[r²SCAN] Rh4Ir5 (space group I4/mmm): average volume per atom = 14.0 Å³/atom
[HSE] Al3In5O12 (space group Imm2): average volume per atom = 11.6 Å³/atom
[r²SCAN] La12Si6Bi (space group Im-3): average volume per atom = 30.7 Å³/atom
[r²SCAN] orthorhombic W2C: average volume per atom = 12.4 Å³/atom